First-principles data

MgZn5Se2Te4 (space group P3m1), +2.4% biaxial strain in the (0001) plane, other dimensions held by GLLB-SC => m_e* 0.13 m0
ScNiCu (space group Cmcm) by r2SCAN => Ni–Cu nearest-neighbor distance 2.46 Å, Sc–Ni nearest-neighbor distance 2.58 Å
Cs₂KVF₆ (space group R3̄m) by r2SCAN+U shifted to the HSE06 gap => direct optical absorption onset E_onset at 10 μm⁻¹ 7.52 eV, α_direct at λ = 589 nm 0.00 per μm, ideal solar conversion efficiency of a 0.5 micron thick PV cell without phonon-assisted absorption 0.1 %
Hf₃Cu₄Si₄ (space group Immm) by r2SCAN => product of resistivity and electron mean free path along the least favourable axis 22.2 ×10⁻¹⁶ Ω m²
NaMnBrF₂ (space group P2₁/m) by r2SCAN+U => effective mass of holes in the b direction 10 m0, hole eff. mass (3° from ab-plane normal) 17 m0, m_h at 3° to [100] 30 m0
full-Heusler HfPd₂Sn, (001) plane strained biaxially by +0.8% by SevenNet-l3i5 (machine-learned potential) => lowest optical-branch frequency at the BZ center (negative for an imaginary mode) 57.51 cm^-1
CsNaPuCl₆ (space group P3̄1c) by r2SCAN+rVV10 => magnetization M 0.4 μ_B/atom
C₇H₆As₂ (space group P2₁) by MS0 (remark: doubtful: it includes the strain energy of another functional's geometry) => formation enthalpy 0.1 eV/atom